compound	symmetry	method	remark	result
Ni4SiGe3	Pm	MACE-MPA-0 (machine-learned potential)	-	unit cell volume (8 atoms) 106.3 Å³
Bi$_{2}$Se$_{5}$Si	#36	r2SCAN+rVV10	-	unit cell volume 959.0 Å³; number of atoms in the cell 32
GeMg$_{2}$O$_{6}$Si	#12	rigid-ion Morse (force field)	-	unit cell volume (20 atoms) 181.0 Å³; volume per atom 9.050 Å³
cesium hexafluoronickelate(IV)	#225	DFT (r2SCAN)	-	unit cell volume (36 atoms) 703.8 Å³; volume per atom 19.55 Å³
PbS$_{4}$Ta$_{2}$	#166	vdW-DF-cx	-	unit cell volume (hexagonal axes) 423.6 Å³; number of formula units Z 3
CuAu-ordered GaInSb$_{2}$	#115	SevenNet-l3i5 (machine-learned potential)	-	unit cell volume 132.4 Å³; number of formula units Z 1
CaRh2C2	Fddd	MACE-MPA-0 (machine-learned potential)	-	unit cell volume 549.1 Å³; number of formula units Z 8
Ca2BiSbSe4F2	Imma	rev-vdW-DF2	-	unit cell volume (Z = 4) 933.3 Å³
Ga$_{2}$In$_{3}$	#12	MACE-MPA-0 (machine-learned potential)	doubtful	unit cell volume 240.0 Å³; number of formula units Z 2
Cd2AsAt	I-42d	PET-MAD-S 1.6+D3(BJ) (machine-learned potential)	-	unit cell volume 548.5 Å³; number of formula units Z 4
Ir$_{2}$TaTi	#6	SevenNet-l3i5 (machine-learned potential)	doubtful	unit cell volume (Z = 1) 63.08 Å³
C$_{3}$Mo$_{8}$P	#89	hybrid DFT (HSE06)	-	unit cell volume 145.7 Å³; number of atoms in the cell 12
AlCaGaS$_{4}$	#125	r2SCAN+rVV10+SOC	-	unit cell volume (Z = 2) 303.8 Å³; volume per atom 21.70 Å³
CdHgTe2	I-42d	PET-OMAD-S (machine-learned potential)	-	unit cell volume 551.1 Å³; number of atoms in the cell 16
HfNb2Te9	P21/m	vdW-DF-cx	-	unit cell volume 647.3 Å³; number of formula units Z 2
Bi$_{2}$CrS$_{4}$	#12	r2SCAN+rVV10	-	unit cell volume (42 atoms) 899.6 Å³
AgAuSn$_{4}$	#123	hybrid DFT (HSE06)	-	unit cell volume 152.8 Å³; number of formula units Z 1
Ir$_{2}$MnZn	#225	MACE-MPA-0 (machine-learned potential)	not the ground state	unit cell volume 221.2 Å³; number of atoms in the cell 16; volume per atom 13.82 Å³
HfPd$_{9}$Si$_{2}$	#123	DFT-LDA	-	unit cell volume (Z = 1) 169.7 Å³; volume per atom 14.14 Å³
Al$_{3}$GaN$_{2}$P$_{2}$	#156	DFT (r2SCAN)	-	unit cell volume 122.6 Å³; number of atoms in the cell 8; volume per atom 15.33 Å³
MoSi$_{6}$VW	#42	DFT (PBE)	-	unit cell volume 482.2 Å³; number of atoms in the cell 36
CsLaSeTe	#160	r2SCAN+D4	-	unit cell volume (hexagonal axes, Z = 3) 474.9 Å³
Al$_{2}$PbSnTi$_{12}$	#156	hybrid DFT (HSE06)	-	unit cell volume (Z = 1) 275.2 Å³; volume per atom 17.20 Å³
AsGaInSb	#160	PET-OMat-S (machine-learned potential)	-	unit cell volume (hexagonal axes) 720.6 Å³; number of atoms in the cell 24; volume per atom 30.02 Å³